crystal & symmetry & theory & result \\
\hline
chalcopyrite InAlAs$_{2}$ & - & r²SCAN & band gap's slope at 300 K -0.42 meV/K; band gap's zero point shift -73 meV; band gap's shift at 300 K -157 meV; band gap's change from 0 to 300 K -84 meV; mean electronic permittivity 9.80 \\
chalcopyrite silver indium selenide & - & r²SCAN & band gap's slope at 300 K (by vibrations at a fixed lattice) 0.12 meV/K; band gap's zero point shift (by vibrations at a fixed lattice) -25 meV; band gap's shift at 300 K (by vibrations at a fixed lattice) 22 meV \\
half-Heusler TiRhBi & - & r²SCAN & band gap's slope at 300 K -0.26 meV/K; band gap's zero point shift -37 meV; band gap's shift at 300 K -94 meV; band gap's change from 0 to 300 K -57 meV; mean electronic permittivity 19.90 \\
Ca$_{2}$NF (calcium nitride fluoride) & Fd$\bar{3}$m, No. 227 & r²SCAN & band gap's slope at 300 K (by thermal expansion) -0.16 meV/K; band gap's zero point shift (by thermal expansion) -25 meV; band gap's shift at 300 K (by thermal expansion) -54 meV \\
Al2SbAs & P-4m2 & r²SCAN & band gap's slope at 300 K (by thermal expansion) 0.00 meV/K; band gap's zero point shift (by thermal expansion) 0.00 meV; band gap's shift at 300 K (by thermal expansion) -1 meV \\
MgZnSe$_{2}$ & Pmc2$_{1}$, No. 26 & r²SCAN & band gap's slope at 300 K (by thermal expansion) -0.07 meV/K; band gap's zero point shift (by thermal expansion) -19 meV; band gap's shift at 300 K (by thermal expansion) -29 meV \\